Simulation summary

Calculations on a two-dimensional structure of ordered PbSe0.5Te0.5 with sX-LDA yield an optical absorption of the free-standing film at λ = 589 nm of 25.32 % and an optical absorption of the free-standing film at λ = 193 nm of 7.782 %.